Computed values

r2SCAN+DMFT at 600 K run on perovskite CaRhO3 [Pnma] finished: percentage of magnetic-ion-derived states at the poorer edge of the DMFT gap Eg, reported as 0 if Eg is zero or set by a wide band = 0.00 %
PBEsol+DMFT at 600 K with a fixed double counting run on CaNiC2 [Amm2], double counting: fixed, bands: pbesol, kelvin: 600 finished: percentage of magnetic-ion-derived states at the poorer edge of the DMFT gap Eg, reported as 0 if Eg is zero or set by a wide band = 0.00 %
r2SCAN+DMFT at 600 K with J = 0.9 eV and a fixed double counting run on TiNbMn4 [P63mc], j: 0.9, double counting: fixed, bands: r2scan, kelvin: 600 finished: percentage of magnetic-ion-derived states at the poorer edge of the DMFT gap Eg, reported as 0 if Eg is zero or set by a wide band = 0.00 %
PBEsol+DMFT at 600 K with a fixed double counting run on NiGaSn [F-43m] finished: percentage of magnetic-ion-derived states at the poorer edge of the DMFT gap Eg, reported as 0 if Eg is zero or set by a wide band = 0.00 %
r2SCAN+DMFT at 600 K with a fixed double counting run on DyFe6GaGe5 [P-6m2] (remark: 4f levels left out) finished: percentage of magnetic-ion-derived states at the poorer edge of the DMFT gap Eg, reported as 0 if Eg is zero or set by a wide band = 0.00 %
r2SCAN+DMFT at 600 K with a fixed double counting run on HfFe3Co8Ga4 [R-3m] finished: percentage of magnetic-ion-derived states at the poorer edge of the DMFT gap Eg, reported as 0 if Eg is zero or set by a wide band = 0.00 %, average long-lived magnetic moment of the Fe atoms from DMFT = 2.61 μB
r2SCAN+DMFT at 600 K with a fixed double counting run on L12 MnZn3 [Pm-3m] finished: percentage of magnetic-ion-derived states at the poorer edge of the DMFT gap Eg, reported as 0 if Eg is zero or set by a wide band = 0.00 %, average long-lived magnetic moment of the Mn atoms from DMFT = 2.17 μB
r2SCAN+DMFT at 600 K with a fixed double counting run on TiCo8 [I4/mmm], double counting: fixed, bands: r2scan, kelvin: 600 finished: percentage of magnetic-ion-derived states at the poorer edge of the DMFT gap Eg, reported as 0 if Eg is zero or set by a wide band = 0.00 %
PBEsol+DMFT at 600 K with no U on the anions and a fixed double counting run on Ti5ON4 [Immm], double counting: fixed, bands: pbesol, kelvin: 600 finished: percentage of magnetic-ion-derived states at the poorer edge of the DMFT gap Eg, reported as 0 if Eg is zero or set by a wide band = 0.00 %
r2SCAN+DMFT at 600 K with a fixed double counting run on Fe7Ni3 [C2/m] finished: percentage of magnetic-ion-derived states at the poorer edge of the DMFT gap Eg, reported as 0 if Eg is zero or set by a wide band = 0.00 %, average long-lived magnetic moment of the Fe atoms from DMFT = 1.99 μB
PBEsol+DMFT at 600 K with a fixed double counting run on Nb2Mn4Si5 [Ibam], double counting: fixed, kelvin: 600 finished: percentage of magnetic-ion-derived states at the poorer edge of the DMFT gap Eg, reported as 0 if Eg is zero or set by a wide band = 0.00 %
r2SCAN+DMFT at 600 K with U = 9 eV run on InCrO4 [Cmcm], u: 9.0, double counting: following, bands: r2scan, kelvin: 600 finished: percentage of magnetic-ion-derived states at the poorer edge of the DMFT gap Eg, reported as 0 if Eg is zero or set by a wide band = 0.00 %
PBEsol+DMFT at 600 K with U = 10 eV run on pyrophanite (manganese titanate) [R-3], u: 10.0, double counting: following, bands: pbesol, kelvin: 600 finished: percentage of magnetic-ion-derived states at the poorer edge of the DMFT gap Eg, reported as 0 if Eg is zero or set by a wide band = 0.00 %
r2SCAN+DMFT at 600 K run on NaNi4O8 [Cmcm] finished: percentage of magnetic-ion-derived states at the poorer edge of the DMFT gap Eg, reported as 0 if Eg is zero or set by a wide band = 16 %
r2SCAN+DMFT at 600 K with a fixed double counting run on Cs6Ti7Te14 [R-3], double counting: fixed, bands: r2scan, kelvin: 600 finished: percentage of magnetic-ion-derived states at the poorer edge of the DMFT gap Eg, reported as 0 if Eg is zero or set by a wide band = 0.00 %
r2SCAN+DMFT at 600 K with a fixed double counting run on Hf3Ti4Fe16Sb [P-43m], double counting: fixed, bands: r2scan, kelvin: 600 finished: percentage of magnetic-ion-derived states at the poorer edge of the DMFT gap Eg, reported as 0 if Eg is zero or set by a wide band = 0.00 %